{"compound": "Ni2AuCuSn4", "space_group": "P-3m1", "method": "r2SCAN meta-GGA", "conventional cell volume [Å³]": 148.9, "number of formula units Z": 1, "volume per atom [Å³]": 18.61}
{"compound": "Mg2GeO4", "space_group": "Cmc2_1", "method": "MACE-MPA-0 (machine-learned potential)", "volume of the unit cell [Å³]": 273.0, "number of formula units Z": 4}
{"compound": "HfTaSi2C4", "space_group": "P3m1", "method": "PET-OMat-S (machine-learned potential)", "conventional cell volume [Å³]": 102.5, "number of atoms in the cell": 8}
{"compound": "LaPd2Zn", "space_group": "Pnma", "method": "r2SCAN meta-GGA", "unit cell volume [Å³]": 311.8, "number of atoms in the cell": 16}
{"compound": "PtHfIrO6", "space_group": "P21/c", "method": "r2SCAN meta-GGA", "unit cell volume [Å³]": 396.7, "number of atoms in the cell": 36}
{"compound": "FePd6", "space_group": "R-3m", "method": "r2SCAN meta-GGA", "cell volume V (hexagonal axes) [Å³]": 311.2, "number of formula units Z": 3, "volume per atom [Å³]": 14.82}
{"compound": "gamma-InSe", "space_group": "R3m", "method": "PBE+D3(BJ)", "unit cell volume (hexagonal axes) [Å³]": 351.8, "number of formula units Z": 6}
{"compound": "CuSeS", "space_group": "P213", "method": "r2SCAN meta-GGA", "volume of the conventional unit cell (12 atoms) [Å³]": 211.9, "volume per atom [Å³]": 17.66}
{"compound": "CaCrRh2", "space_group": "P4/mmm", "method": "r2SCAN meta-GGA", "remark": "doubtful", "unit cell volume (Z = 1) [Å³]": 65.75, "volume per atom [Å³]": 16.44}
{"compound": "InMnGaBr6", "space_group": "P312", "method": "DFT-LDA", "unit cell volume (Z = 1) [Å³]": 258.1}
{"compound": "CsNaIn2Te4", "space_group": "I422", "method": "r2SCAN+rVV10", "unit cell volume [Å³]": 568.8, "number of formula units Z": 2, "volume per atom [Å³]": 35.55}
{"compound": "MgHg5S6", "space_group": "P3m1", "method": "BLYP+D3", "unit-cell volume [Å³]": 309.6, "number of atoms in the cell": 12}